When a dilute Mo impurity in B2 FeCo (#221) is calculated with r2SCAN (remark: it replaces Fe), the solution energy at the solubility limit is 1.15 eV, the volume change of the host lattice is 4.1 Å³ per solute atom and the impurity moment μ_imp is 0.3 μB.